Simulation summary

formula; space group; lab value; method; result
NiAl2O4; Imma; NiAl2O4 (Fd-3m): formation enthalpy = -1915.9 kJ/mol (298 K); r²SCAN+U; ΔHf -2.73 eV atom⁻¹
Ni3RhSc2Si4; P-4m2, #115; -; DFT (r2SCAN); "3d orbital population per Sc atom (occupied states) 1.9; Sc 3d-band center vs. EF (occupied states) -2.35 eV; 3d orbital population per Ni atom (occupied states) 8.9; Ni 3d-band center vs. EF (occupied states) -2.75 eV; 4d orbital population per Rh atom (occupied states) 8.4; Rh 4d-band center vs. EF (occupied states) -3.63 eV"